## lanthanum monogermanide [Cmcm, no. 63]
r²SCAN+rVV10 results
calculated density: 6.61 g/cm^3
decomposition energy ΔEd (compound minus competing phases): -20 meV atom⁻¹
cohesive energy Ec: 5.11 eV atom⁻¹
DOS at EF: 0.62 per eV per atom

## Y2Mo3Si4 [Pnma, no. 62]
r2SCAN results
calculated density: 6.34 g/cm^3
decomposition energy ΔEd (compound minus competing phases): -67 meV atom⁻¹
cohesive energy Ec: 5.56 eV atom⁻¹
DOS at EF: 0.28 per eV per atom

## Ca3MnN4 [Pnma]
r2SCAN results
calculated density: 3.59 g/cm^3

## orthorhombic CaGe2O5
r2SCAN results
calculated density: 5.06 g/cm^3
decomposition energy ΔEd (compound minus competing phases): -17 meV atom⁻¹
cohesive energy Ec: 5.26 eV atom⁻¹
lab value: CaGe2O5 (phase not stated): density = 4.86 g/cm³

## Na2Al2TeS3 [C2]
r2SCAN results
calculated density: 2.69 g/cm^3
decomposition energy ΔEd (compound minus competing phases): 13 meV atom⁻¹
cohesive energy Ec: 3.82 eV atom⁻¹

## Ba3PdO4 [Cmcm, no. 63]
r²SCAN+rVV10 results
calculated density: 6.34 g/cm^3
decomposition energy ΔEd (compound minus competing phases): 91 meV atom⁻¹
cohesive energy Ec: 5.12 eV atom⁻¹

## ScRh3As [I4mm, no. 107]
r2SCAN results
calculated density: 8.65 g/cm^3
decomposition energy ΔEd (compound minus competing phases): 175 meV atom⁻¹
cohesive energy Ec: 5.28 eV atom⁻¹
DOS at EF: 0.47 per eV per atom

## Hg3Bi2P4 [P-1, no. 2]
r²SCAN+rVV10 results
calculated density: 8.34 g/cm^3
decomposition energy ΔEd (compound minus competing phases): 25 meV atom⁻¹
cohesive energy Ec: 2.37 eV atom⁻¹
DOS at EF: 0.13 per eV per atom

## Cr2Os [Fd-3m, no. 227]
r2SCAN results
calculated density: 13.53 g/cm^3
⟨dNN⟩: 2.472 Å
a: 6.611 Å
average distance from the Os site to its 16 nearest neighbors: 2.771 Å

## a-Sn0.46In0.24Ge0.22Al0.08O1.84
r²SCAN+rVV10 results
remark: a learned potential made the glass
mass density (ρ): 5.93 g/cm^3

## BaAg5 [P6/mmm, no. 191]
r²SCAN+rVV10 results
calculated density: 8.46 g/cm^3
decomposition energy ΔEd (compound minus competing phases): -10 meV atom⁻¹
cohesive energy Ec: 3.16 eV atom⁻¹
DOS at EF: 0.57 per eV per atom

## KY2ThSb2Te2 [R3m]
r²SCAN+rVV10 results
calculated density: 6.01 g/cm^3
decomposition energy ΔEd (compound minus competing phases): 27 meV atom⁻¹
cohesive energy Ec: 4.75 eV atom⁻¹
DOS at EF: 0.25 per eV per atom

## BeCdSi2As4 [I-4, no. 82]
r2SCAN results
calculated density: 4.64 g/cm^3
decomposition energy ΔEd (compound minus competing phases): 43 meV atom⁻¹

## a-Al0.63Ge0.2Si0.17O1.685
r²SCAN+rVV10 results
remark: a learned potential made the glass
mass density (ρ): 3.301 g/cm^3
elastic modulus (E): 118.660 GPa
⟨CN_cation⟩: 4.425
mean nearest-neighbour bond distance: 1.778 Å
per-atom formation energy: -2.824 eV atom⁻¹

## CaLa2C6 [P21/c]
r2SCAN results
calculated density: 4.44 g/cm^3
decomposition energy ΔEd (compound minus competing phases): -26 meV atom⁻¹
cohesive energy Ec: 6.50 eV atom⁻¹

## CuGaAl2O5 [P21/m, no. 11]
r2SCAN results
calculated density: 4.97 g/cm^3
decomposition energy ΔEd (compound minus competing phases): 17 meV atom⁻¹
cohesive energy Ec: 5.62 eV atom⁻¹

## BaSr3Bi2Fe2O12 [P1, no. 1]
r²SCAN+U results
calculated density: 6.90 g/cm^3
decomposition energy ΔEd (compound minus competing phases): 9 meV atom⁻¹

## ScTa24As16S16 [Pm, no. 6]
r2SCAN results
calculated density: 9.68 g/cm^3
decomposition energy ΔEd (compound minus competing phases): 17 meV atom⁻¹
cohesive energy Ec: 6.00 eV atom⁻¹
DOS at EF: 0.21 per eV per atom

## a-In0.62Ga0.22Zn0.16O1.42
r²SCAN+rVV10 results
remark: a learned potential made the glass
mass density (ρ): 6.354 g/cm^3
elastic modulus (E): 103.529 GPa
⟨CN_cation⟩: 5.139
mean nearest-neighbour bond distance: 2.084 Å
per-atom formation energy: -1.797 eV atom⁻¹

## Ga2RuO6 [P-31m, no. 162]
r2SCAN results
calculated density: 6.29 g/cm^3
decomposition energy ΔEd (compound minus competing phases): 114 meV atom⁻¹
cohesive energy Ec: 4.67 eV atom⁻¹
DOS at EF: 0.21 per eV per atom

## HfTa3Ge2C3 [P3m1]
r²SCAN+rVV10 results
calculated density: 12.42 g/cm^3
decomposition energy ΔEd (compound minus competing phases): 52 meV atom⁻¹
cohesive energy Ec: 7.60 eV atom⁻¹
DOS at EF: 0.22 per eV per atom

## Pt6AuSn [Fm-3m, no. 225]
r2SCAN results
calculated density: 19.20 g/cm^3
cohesive energy Ec: 5.25 eV atom⁻¹
DOS at EF: 0.893 per eV per atom

## HfSe5 [Cmcm, no. 63]
r²SCAN+D4 results
calculated density: 6.02 g/cm^3
decomposition energy ΔEd (compound minus competing phases): 27 meV atom⁻¹
DOS at EF: 0.00 per eV per atom

## HfSnSe3 [Pnma]
r²SCAN+rVV10 results
calculated density: 6.61 g/cm^3
decomposition energy ΔEd (compound minus competing phases): 1 meV atom⁻¹
cohesive energy Ec: 4.77 eV atom⁻¹

## Li4LaTe4 [P-3m1, no. 164]
r²SCAN+D4 results
calculated density: 4.56 g/cm^3
DOS at EF: 0.575 per eV per atom

## CuFeHf2O6 [P21/c, no. 14]
r²SCAN+U results
calculated density: 7.78 g/cm^3

## TiMn2B4 [Immm, no. 71]
r2SCAN results
calculated density: 5.60 g/cm^3
decomposition energy ΔEd (compound minus competing phases): 30 meV atom⁻¹
cohesive energy Ec: 5.83 eV atom⁻¹
DOS at EF: 0.26 per eV per atom

## Ca3Fe2O7 [Cmc21, no. 36]
r2SCAN results
calculated density: 4.22 g/cm^3
decomposition energy ΔEd (compound minus competing phases): 2 meV atom⁻¹
cohesive energy Ec: 5.39 eV atom⁻¹
DOS at EF: 0.15 per eV per atom

## LuO2 [P-1]
r2SCAN results
calculated density: 9.163 g/cm^3
⟨dNN⟩: 1.994 Å
a: 3.642 Å
b lattice parameter: 5.489 Å
lattice constant c: 6.346 Å
Lu-site bond distance averaged over the first neighbor shell: 2.319 Å

## NaBaAg [Cmcm, no. 63]
r2SCAN results
calculated density: 3.93 g/cm^3
decomposition energy ΔEd (compound minus competing phases): 7 meV atom⁻¹
cohesive energy Ec: 2.16 eV atom⁻¹
DOS at EF: 0.74 per eV per atom

## Ni2HfZrS6 [P3m1, no. 156]
r²SCAN+rVV10 results
calculated density: 4.97 g/cm^3
decomposition energy ΔEd (compound minus competing phases): 77 meV atom⁻¹
cohesive energy Ec: 5.30 eV atom⁻¹
DOS at EF: 0.29 per eV per atom

## copper(II) tantalate [Pbcn, no. 60]
r²SCAN+U results
calculated density: 8.51 g/cm^3
decomposition energy ΔEd (compound minus competing phases): 18 meV atom⁻¹